DFT results

| Crystal | Symmetry | Theory | Result |
|---|---|---|---|
| tetragonal Sr₅Ge₂As | I4/mcm | r2SCAN | elastic constant C11 79.4 GPa; elastic constant C12 15.8 GPa; elastic constant C13 20.1 GPa; elastic constant C33 51.1 GPa; elastic constant C44 24.4 GPa; elastic constant C66 30.6 GPa |
| Ba2MgAu6Al | R-3m | r2SCAN | elastic constant C11 100 GPa; elastic constant C12 50.0 GPa; elastic constant C13 45.8 GPa; elastic constant C33 78.4 GPa; elastic constant C44 10.5 GPa; elastic constant C14 -6.1 GPa |
| monoclinic MnPd₂Pt₈ | C2/m | r2SCAN | elastic constant C44 95.3 GPa; elastic constant C55 59.9 GPa; elastic constant C66 93.2 GPa; elastic constant C15 -5.3 GPa; elastic constant C25 -2.4 GPa; elastic constant C35 7.3 GPa |
| VAsO2 | C2/m | r²SCAN+U | elastic constant C44 45.5 GPa; elastic constant C55 38.3 GPa; elastic constant C66 45.7 GPa; elastic constant C15 6.2 GPa; elastic constant C25 -2.0 GPa; elastic constant C35 -9.6 GPa |
| rhombohedral Ca₃MoO₆ | R3̄ | r2SCAN | elastic constant C15 8.8 GPa |
| natisite-type Li₂TiGeO₅ | - | r2SCAN | elastic constant C11 225 GPa; elastic constant C12 73.9 GPa; elastic constant C13 77.3 GPa; elastic constant C33 100 GPa; elastic constant C44 66.5 GPa; elastic constant C66 65.7 GPa |
| CuCo2(PO4)2 | P-1 | r²SCAN+U | elastic constant C11 181 GPa; elastic constant C12 77.5 GPa; elastic constant C13 65.9 GPa; elastic constant C22 143 GPa; elastic constant C23 69.8 GPa; elastic constant C33 168 GPa |
| monoclinic SrGa₂O₄ (strontium gallate) | P2₁/c | r2SCAN | elastic constant C11 124 GPa; elastic constant C12 56.9 GPa; elastic constant C13 58.0 GPa; elastic constant C22 182 GPa; elastic constant C23 68.7 GPa; elastic constant C33 157 GPa |